orthorhombic Sr3TeSe2 (space group Immm, No. 71), hole-type charge carriers; r2SCAN + SOC; Seebeck coefficient α for a doping density of 1e+18/cm³ at 900 K 628 μV K⁻¹; Seebeck coefficient α for a doping density of 1e+19/cm³ at 900 K 431 μV K⁻¹; Seebeck coefficient α for a doping density of 1e+20/cm³ at 900 K 246 μV K⁻¹; Seebeck coefficient α for a doping density of 1e+21/cm³ at 900 K 104 μV K⁻¹
hexagonal K3SiNO3F6 (space group P63/mmc, No. 194), hole-type charge carriers; HSE06 + SOC (remark: The holes are so heavy that they may hop rather than move in bands, which the calculation assumes); Seebeck coefficient α for a doping density of 1e+18/cm³ at 900 K 759 μV K⁻¹; Seebeck coefficient α for a doping density of 1e+19/cm³ at 900 K 561 μV K⁻¹; Seebeck coefficient α for a doping density of 1e+20/cm³ at 900 K 362 μV K⁻¹; Seebeck coefficient α for a doping density of 1e+21/cm³ at 900 K 158 μV K⁻¹
monoclinic Sc2Se2S (space group C2/m, No. 12), mobile electrons; HSE06 + SOC; Seebeck coefficient α for a doping density of 1e+18/cm³ at 900 K -651 μV K⁻¹; Seebeck coefficient α for a doping density of 1e+19/cm³ at 900 K -454 μV K⁻¹; Seebeck coefficient α for a doping density of 1e+20/cm³ at 900 K -259 μV K⁻¹; Seebeck coefficient α for a doping density of 1e+21/cm³ at 900 K -95 μV K⁻¹
Rb2PtAs2 (space group Cmcm), holes; r2SCAN + SOC (remark: The undoped crystal's own electrons and holes change the coefficient by 10 μV/K or more up to 10¹⁹ per cm³ at 600 K and up to 10²⁰ at 900 K, and the second set's often at heavier doping and lower temperature too. Those values, of which some even have their sign reversed, hang on the gap, and on giving electrons and holes the same relaxation time. r2SCAN usually makes a gap too narrow); Seebeck coefficient α for a doping density of 1e+18/cm³ at 900 K -17 μV K⁻¹; Seebeck coefficient α for a doping density of 1e+19/cm³ at 900 K 99 μV K⁻¹; Seebeck coefficient α for a doping density of 1e+20/cm³ at 900 K 278 μV K⁻¹; Seebeck coefficient α for a doping density of 1e+21/cm³ at 900 K 84 μV K⁻¹
monoclinic C8H6CdClN3O3S (space group P21, No. 4), hole-type charge carriers; r2SCAN + SOC; Seebeck coefficient α for a doping density of 1e+18/cm³ at 900 K 758 μV K⁻¹; Seebeck coefficient α for a doping density of 1e+19/cm³ at 900 K 560 μV K⁻¹; Seebeck coefficient α for a doping density of 1e+20/cm³ at 900 K 361 μV K⁻¹; Seebeck coefficient α for a doping density of 1e+21/cm³ at 900 K 162 μV K⁻¹
hexagonal KZnCO3F (space group P-6c2, No. 188), mobile electrons; HSE06 + SOC; Seebeck coefficient α for a doping density of 1e+18/cm³ at 900 K -568 μV K⁻¹; Seebeck coefficient α for a doping density of 1e+19/cm³ at 900 K -370 μV K⁻¹; Seebeck coefficient α for a doping density of 1e+20/cm³ at 900 K -183 μV K⁻¹
trigonal Ag2CaS2 (space group P-3m1, No. 164), mobile electrons; HSE06 + SOC; Seebeck coefficient α for a doping density of 1e+18/cm³ at 900 K -446 μV K⁻¹; Seebeck coefficient α for a doping density of 1e+19/cm³ at 900 K -254 μV K⁻¹; Seebeck coefficient α for a doping density of 1e+20/cm³ at 900 K -98 μV K⁻¹
monoclinic SrVO6P (space group P21/c, No. 14), hole-type charge carriers; HSE06 + SOC (remark: The holes are so heavy that they may hop rather than move in bands, which the calculation assumes); Seebeck coefficient α for a doping density of 1e+18/cm³ at 900 K 810 μV K⁻¹; Seebeck coefficient α for a doping density of 1e+19/cm³ at 900 K 611 μV K⁻¹; Seebeck coefficient α for a doping density of 1e+20/cm³ at 900 K 413 μV K⁻¹; Seebeck coefficient α for a doping density of 1e+21/cm³ at 900 K 218 μV K⁻¹